r2SCAN shifted to the HSE06 gap gives monoclinic BaPdO3 (C2/m) a refractive index in the long-wavelength limit of 2.32, an ε_inf of 5.39, an index of refraction at 589 nm of 2.44, a long-wavelength birefringence of 0.292, a birefringence at 589 nm of 0.332 and an Abbe number (ν_d) of 15.
Experiment gives NaH2AsO4(H2O) (phase not stated) a refractive index of 1.5535 (at 589 nm, anisotropic crystal). r2SCAN shifted to the HSE06 gap predicts that orthorhombic NaH2AsO4·H2O (P212121) has a refractive index in the long-wavelength limit of 1.56, an ε_inf of 2.44, an index of refraction at 589 nm of 1.58, a long-wavelength birefringence of 0.018, a birefringence at 589 nm of 0.018 and an Abbe number (ν_d) of 61.
r2SCAN shifted to the HSE06 gap gives orthorhombic Ca3B2N4 (Cmce) a refractive index in the long-wavelength limit of 1.97, an ε_inf of 3.89, an index of refraction at 589 nm of 2.03, a long-wavelength birefringence of 0.036, a birefringence at 589 nm of 0.040 and an Abbe number (ν_d) of 24.
r2SCAN shifted to the HSE06 gap predicts that tetragonal Cs2KTbF6 (I4/m) has a refractive index in the long-wavelength limit of 1.47, an ε_inf of 2.17, an index of refraction at 589 nm of 1.48, a long-wavelength birefringence of 0.001, a birefringence at 589 nm of 0.001 and an Abbe number (ν_d) of 88.